Calculated properties

## Y2CBr2 in C2/m
rev-vdW-DF2 results
cell volume V: 234.9 Å³
number of atoms in the cell: 10

## calcium manganese rhodium phosphide CaMnRhP$_{2}$ in I$\bar{4}$m2
PET-OMat-S (machine-learned potential) results
cell volume V: 155.6 Å³
number of atoms in the cell: 10
volume per atom: 15.56 Å³

## Mn2Pt8Zn in C2/m
r²SCAN results
cell volume V (Z = 2): 328.9 Å³

## intermetallic AlNi in R$\bar{3}$m
MACE-MPA-0 (machine-learned potential) results
cell volume V (hexagonal axes, Z = 3): 74.73 Å³

## HfZrSeS$_{5}$ in Pm
r²SCAN results
cell volume V: 177.0 Å³
number of atoms in the cell: 8

## SnAs$_{2}$Se$_{2}$Te$_{2}$ in R3m
LDA results
cell volume V (hexagonal axes, Z = 3): 528.7 Å³

## lithium iron oxide Li$_{2}$FeO$_{3}$ in Cmc2$_{1}$
PET-OMat-S (machine-learned potential) results
cell volume V (Z = 4): 267.4 Å³

## indium nitride InN
r2SCAN+D4 results
cell volume V: 62.08 Å³
number of formula units Z: 2

## GeBi$_{4}$Te$_{7}$ in P$\bar{3}$m1
GFN1-xTB (tight binding) results
cell volume V (Z = 1): 346.5 Å³

## Sb$_{2}$Se$_{2}$S in R3m
rev-vdW-DF2 results
cell volume V (hexagonal axes): 391.6 Å³
number of formula units Z: 3
volume per atom: 26.10 Å³

## LaNiAuSn2 in P4/nmm
r²SCAN results
cell volume V: 219.8 Å³
number of formula units Z: 2
volume per atom: 21.98 Å³

## SbVTe$_{4}$ in P$\bar{6}$m2
PBE+D3(BJ) results
cell volume V (Z = 1): 160.0 Å³
volume per atom: 26.66 Å³

## C$_{26}$H$_{16}$N$_{8}$O$_{4}$ in P$\bar{1}$
r2SCAN+rVV10 results
cell volume V (54 atoms): 494.6 Å³

## Sn$_{3}$GeSi$_{2}$N$_{8}$ in Pm
PET-OMat-S (machine-learned potential) results
cell volume V: 193.6 Å³
number of formula units Z: 1

## cobalt nickel silicide CoNiSi$_{4}$ in R$\bar{3}$m
PBE results
cell volume V (hexagonal axes): 234.2 Å³
number of atoms in the cell: 18
volume per atom: 13.01 Å³

## WCrCN in I$\bar{4}$m2
PBEsol results
cell volume V (16 atoms): 150.1 Å³
volume per atom: 9.378 Å³

## Ca3PdBi2 in Pnma
r²SCAN results
cell volume V: 701.8 Å³
number of atoms in the cell: 24

## ordered In$_{0.5}$Ga$_{0.5}$N in P3m1
HSE06 results
cell volume V: 53.56 Å³
number of atoms in the cell: 4

## Zn$_{2}$SnGeO$_{6}$ in R3
MACE-MPA-0 (machine-learned potential) results
cell volume V (hexagonal axes): 333.8 Å³
number of formula units Z: 3

## MgHg3S2Te2 in R3m
r²SCAN results
cell volume V (hexagonal axes): 711.7 Å³
number of formula units Z: 3
volume per atom: 29.65 Å³

## cesium silver aluminum oxide Cs$_{3}$AgAl$_{4}$O$_{8}$ in Cmcm
r²SCAN results
cell volume V: 1039 Å³
number of atoms in the cell: 64

## intermetallic Y$_{5}$Ag$_{2}$Ga$_{2}$ in Cmce
r²SCAN results
cell volume V: 915.8 Å³
number of formula units Z: 4

## barium silver antimonide BaAgSb in I4$_{1}$md
r²SCAN results
cell volume V: 385.5 Å³
number of atoms in the cell: 12
volume per atom: 32.12 Å³

## ScTiC in Pmmn
r²SCAN results
cell volume V (Z = 2): 91.38 Å³

## cesium thallium tungsten oxide CsTlW$_{2}$O$_{8}$ in P$\bar{3}$m1
r²SCAN results
cell volume V (Z = 1): 253.1 Å³
volume per atom: 21.09 Å³

## Si$_{4}$Ge$_{3}$C in P$\bar{4}$3m
MACE-MPA-0 (machine-learned potential) results
cell volume V: 146.8 Å³
number of atoms in the cell: 8
volume per atom: 18.35 Å³

## RbMn5S8 in C2/m
SevenNet-l3i5 (machine-learned potential) results
cell volume V: 513.9 Å³
number of atoms in the cell: 28

## potassium platinum carbide K$_{2}$PtC$_{2}$ in P$\bar{3}$m1
PET-OMat-S (machine-learned potential) results
cell volume V: 122.9 Å³
number of formula units Z: 1

## InGa$_{2}$PSb$_{2}$ in Imm2
SevenNet-0 (machine-learned potential) results
cell volume V: 343.6 Å³
number of atoms in the cell: 12

## intermetallic LiLaSn$_{2}$ in Cmcm
r²SCAN results
cell volume V: 404.6 Å³
number of atoms in the cell: 16

## ordered PbS$_{0.6}$Se$_{0.4}$ in R$\bar{3}$m
WC results
cell volume V (hexagonal axes): 818.0 Å³
number of atoms in the cell: 30
volume per atom: 27.27 Å³

## magnesium carbide Mg$_{2}$C$_{3}$ in C2/m
HSE06 results
cell volume V: 108.2 Å³
number of atoms in the cell: 10